Calculated properties

formula; symmetry; functional; result
Sc2Zr3C4; C2/m; DFT (r2SCAN); "E_above_hull 16 meV atom⁻¹; E_coh 7.02 eV atom⁻¹; density of states at the Fermi energy 0.27 per eV per atom; band value of the electronic specific heat coefficient 5.67 mJ/(mol K²); density ρ 5.21 g/cm^3"
Na6CdGe2; C2/m; DFT (r2SCAN); "E_above_hull 0.0 meV atom⁻¹; E_coh 1.85 eV atom⁻¹; density of states at the Fermi energy 0.03 per eV per atom; band value of the electronic specific heat coefficient 0.63 mJ/(mol K²); density ρ 2.80 g/cm^3"
Yb2CoOsO6; P-1, no. 2; r2SCAN+U; "E_above_hull 54 meV atom⁻¹; density of states at the Fermi energy 0.96 per eV per atom; band value of the electronic specific heat coefficient 22.6 mJ/(mol K²); density ρ 9.83 g/cm^3; SOC-corrected formation energy -2.357 eV atom⁻¹"
Ba2InSbP; P2_1/m, no. 11; r2SCAN+rVV10; "E_above_hull 100 meV atom⁻¹; E_coh 3.67 eV atom⁻¹; density of states at the Fermi energy 0.51 per eV per atom; band value of the electronic specific heat coefficient 6.05 mJ/(mol K²); density ρ 4.96 g/cm^3; SOC-corrected formation energy -0.989 eV atom⁻¹"
ZnAl5; P4/mmm, no. 123; DFT (r2SCAN); "E_above_hull 14 meV atom⁻¹; E_coh 3.22 eV atom⁻¹; density of states at the Fermi energy 0.32 per eV per atom; band value of the electronic specific heat coefficient 4.50 mJ/(mol K²); density ρ 3.53 g/cm^3"
Co4GeB; Pnma, no. 62; DFT (r2SCAN); "E_above_hull 83 meV atom⁻¹; E_coh 4.88 eV atom⁻¹; density of states at the Fermi energy 0.49 per eV per atom; band value of the electronic specific heat coefficient 6.96 mJ/(mol K²); density ρ 8.60 g/cm^3"
HfVIr; Imma, no. 74; DFT (r2SCAN); "E_above_hull 0.0 meV atom⁻¹; E_coh 6.83 eV atom⁻¹; density of states at the Fermi energy 0.58 per eV per atom; band value of the electronic specific heat coefficient 4.08 mJ/(mol K²); density ρ 14.48 g/cm^3; SOC-corrected formation energy -0.790 eV atom⁻¹"
Mg14CrBi; Amm2, no. 38; DFT (r2SCAN); "E_above_hull 70 meV atom⁻¹; E_coh 1.84 eV atom⁻¹; density of states at the Fermi energy 0.36 per eV per atom; band value of the electronic specific heat coefficient 13.6 mJ/(mol K²); density ρ 2.78 g/cm^3; SOC-corrected formation energy 0.026 eV atom⁻¹"
PaInBi2; P4/mmm, no. 123; r2SCAN+rVV10; "E_above_hull 23 meV atom⁻¹; E_coh 3.88 eV atom⁻¹; density of states at the Fermi energy 0.50 per eV per atom; band value of the electronic specific heat coefficient 4.76 mJ/(mol K²); density ρ 11.7 g/cm^3; SOC-corrected formation energy -0.222 eV atom⁻¹"
LaMg4Ag2; Cmmm, no. 65; DFT (r2SCAN); "E_above_hull 36 meV atom⁻¹; E_coh 2.54 eV atom⁻¹; density of states at the Fermi energy 0.56 per eV per atom; band value of the electronic specific heat coefficient 9.31 mJ/(mol K²); density ρ 4.54 g/cm^3"
Mg2Zn; P-62m, no. 189; DFT (r2SCAN); "E_above_hull 12 meV atom⁻¹; E_coh 1.70 eV atom⁻¹; density of states at the Fermi energy 0.28 per eV per atom; band value of the electronic specific heat coefficient 1.98 mJ/(mol K²); density ρ 3.31 g/cm^3"
FeNiSn4; P4/mcc, no. 124; DFT (r2SCAN); "E_above_hull 123 meV atom⁻¹; E_coh 3.67 eV atom⁻¹; density of states at the Fermi energy 0.31 per eV per atom; band value of the electronic specific heat coefficient 4.44 mJ/(mol K²); density ρ 8.58 g/cm^3; SOC-corrected formation energy 0.057 eV atom⁻¹"
Zr2PdZn16; R3m, no. 160; DFT (r2SCAN); "E_above_hull 8 meV atom⁻¹; E_coh 2.30 eV atom⁻¹; density of states at the Fermi energy 0.29 per eV per atom; band value of the electronic specific heat coefficient 12.9 mJ/(mol K²); density ρ 7.94 g/cm^3"
Pd8PTe2; C2/m, no. 12; DFT (r2SCAN); "E_above_hull 69 meV atom⁻¹; E_coh 4.02 eV atom⁻¹; density of states at the Fermi energy 0.45 per eV per atom; band value of the electronic specific heat coefficient 11.6 mJ/(mol K²); density ρ 10.39 g/cm^3; SOC-corrected formation energy -0.304 eV atom⁻¹"
Ta3W4; I4/mmm, no. 139; DFT (r2SCAN); "E_above_hull 17 meV atom⁻¹; E_coh 8.06 eV atom⁻¹; density of states at the Fermi energy 0.51 per eV per atom; band value of the electronic specific heat coefficient 8.40 mJ/(mol K²); density ρ 18.19 g/cm^3; SOC-corrected formation energy -0.094 eV atom⁻¹"
Pd4CuSb; Cmmm, no. 65; DFT (r2SCAN); "E_above_hull 30 meV atom⁻¹; E_coh 4.10 eV atom⁻¹; density of states at the Fermi energy 0.41 per eV per atom; band value of the electronic specific heat coefficient 5.76 mJ/(mol K²); density ρ 11.03 g/cm^3; SOC-corrected formation energy -0.289 eV atom⁻¹"
MgVPd14; P4/mmm, no. 123; DFT (r2SCAN); "E_above_hull 20 meV atom⁻¹; E_coh 4.19 eV atom⁻¹; density of states at the Fermi energy 1.09 per eV per atom; band value of the electronic specific heat coefficient 41.3 mJ/(mol K²); density ρ 10.94 g/cm^3"
Sr2Al2Si; C2/m; DFT (r2SCAN); "E_above_hull 69 meV atom⁻¹; E_coh 3.45 eV atom⁻¹; density of states at the Fermi energy 0.27 per eV per atom; band value of the electronic specific heat coefficient 3.15 mJ/(mol K²); density ρ 3.06 g/cm^3"
AgPb3Br6Cl2; C2/m, no. 12; r2SCAN+rVV10; "E_above_hull 88 meV atom⁻¹; E_coh 2.89 eV atom⁻¹; density of states at the Fermi energy 0.35 per eV per atom; band value of the electronic specific heat coefficient 10.0 mJ/(mol K²); density ρ 5.42 g/cm^3; SOC-corrected formation energy -0.821 eV atom⁻¹"
full-Heusler Co2ZrGa; Fm-3m, no. 225; DFT (r2SCAN); "E_above_hull 0.0 meV atom⁻¹; E_coh 4.93 eV atom⁻¹; density of states at the Fermi energy 0.25 per eV per atom; band value of the electronic specific heat coefficient 2.32 mJ/(mol K²); density ρ 8.29 g/cm^3"
Ti2Ir5Pt; Pbam, no. 55; DFT (r2SCAN); "E_above_hull 0.0 meV atom⁻¹; E_coh 7.15 eV atom⁻¹; density of states at the Fermi energy 0.48 per eV per atom; band value of the electronic specific heat coefficient 9.12 mJ/(mol K²); density ρ 18.08 g/cm^3; SOC-corrected formation energy -0.811 eV atom⁻¹"
Cr2Pd2C; R-3m, no. 166; DFT (r2SCAN); "E_above_hull 100 meV atom⁻¹; E_coh 4.58 eV atom⁻¹; density of states at the Fermi energy 0.72 per eV per atom; band value of the electronic specific heat coefficient 8.45 mJ/(mol K²); density ρ 8.92 g/cm^3"
Y4C2BiS; P-6m2; DFT (r2SCAN); "E_above_hull 37 meV atom⁻¹; E_coh 5.75 eV atom⁻¹; density of states at the Fermi energy 0.16 per eV per atom; band value of the electronic specific heat coefficient 2.96 mJ/(mol K²); density ρ 6.13 g/cm^3; SOC-corrected formation energy -1.125 eV atom⁻¹"
Sc3IrSi3; C2/m, no. 12; DFT (r2SCAN); "E_above_hull 37 meV atom⁻¹; E_coh 5.75 eV atom⁻¹; density of states at the Fermi energy 0.45 per eV per atom; band value of the electronic specific heat coefficient 7.35 mJ/(mol K²); density ρ 5.61 g/cm^3; SOC-corrected formation energy -0.999 eV atom⁻¹"